Calculated properties

Compound & Symmetry & Case & Theory & Result & experiment \\
\hline
Ag$_2$Cr$_2$SbS$_6$ & C2/m & - & DFT-r2SCAN & vibrational entropy (50 K) 51 J/(mol K); vibrational entropy (100 K) 120 J/(mol K); vibrational entropy (200 K) 246 J/(mol K); vibrational entropy (298 K) 341 J/(mol K); vibrational entropy (600 K) 521 J/(mol K); vibrational entropy (1000 K) 660 J/(mol K) & - \\
Y$_3$Rh$_7$Pd$_2$ & R$\bar{3}$m & - & DFT-r2SCAN & energy above hull 29 meV/atom; cohesive energy 5.52 eV/atom; states at Fermi level 0.73 per eV per atom; unenhanced Sommerfeld coefficient 20.5 mJ/(mol K²); density 9.61 g/cm³ & - \\
Hf$_2$Si & Pnma & - & DFT-r2SCAN & energy above hull 268 meV/atom; cohesive energy 6.32 eV/atom; states at Fermi level 0.76 per eV per atom; unenhanced Sommerfeld coefficient 5.37 mJ/(mol K²); density 11.52 g/cm³; formation energy with spin-orbit coupling -0.521 eV/atom & Hf2Si (Al2Cu type, I4/mcm): density = 11.49 g/cm³; Hf2Si (I4/mcm): formation enthalpy = -188.3 kJ/mol \\
CuTi$_4$S$_8$ & R$\bar{3}$m & - & DFT-r2SCAN & energy above hull 71 meV/atom; cohesive energy 4.91 eV/atom; states at Fermi level 0.47 per eV per atom; unenhanced Sommerfeld coefficient 14.6 mJ/(mol K²); density 3.50 g/cm³ & - \\
ThPtGa & P$\bar{6}$2m & - & DFT-r2SCAN & energy above hull 0.0 meV/atom; cohesive energy 5.96 eV/atom; states at Fermi level 0.35 per eV per atom; unenhanced Sommerfeld coefficient 2.43 mJ/(mol K²); density 12.94 g/cm³; formation energy with spin-orbit coupling -1.141 eV/atom & - \\
Np3Se4 & I-43d & - & DFT-r2SCAN & energy above hull 16 meV/atom; cohesive energy 5.22 eV/atom; states at Fermi level 0.45 per eV per atom; unenhanced Sommerfeld coefficient 7.49 mJ/(mol K²); density 9.72 g/cm³; formation energy with spin-orbit coupling -1.804 eV/atom & - \\
Sc$_2$IrCo (110) & Fm$\bar{3}$m & 4.4 Å thick film & PBEsol+DMFT & electronic heat capacity coefficient γ 6.972 mJ/(mol K²) & - \\
Y3NiZn2Al3 & P-62m & -2% uniaxial strain along [0001] & PBEsol+DMFT & electronic heat capacity coefficient γ 14.823 mJ/(mol K²) & - \\